Computed values

At the r2SCAN level, ordered W0.75Mo0.25O3 (Pmm2, no. 25) (-0.5% biaxial strain in the (010) plane) shows a first-shell Mo bond distance (max.) of 1.892 Å and an out-of-plane strain normal to (010) of 0.405 %.